First-principles data

When Nd2NiSiO6 [R-3] (temperature: 300) is calculated with Boltzmann equation in PET-OMat, on a structure that the potential relaxed and DFT didn't, the fractional contribution of the wave-like channel to κ_ph at T = 300 K from the BTE using a machine-learning potential (MLP) is 19.58 %, the 4ph share of the total scattering rate of heat-carrying phonons at 300 K (phonon BTE with an ML potential) is 17.9 %, the mean free path above which phonons carry half of the heat at 300 K (Boltzmann transport, machine-learned potential) is 2.8 nm, the κ_L along a at 300 K (MLIP, BTE) is 2.17 W/mK, the bb component of the lattice thermal conductivity tensor at 300 K (BTE with MLIP force constants) is 2.17 W/mK and the c-axis lattice thermal conductivity at 300 K from the Boltzmann transport equation with a machine-learned potential is 2.38 W/mK.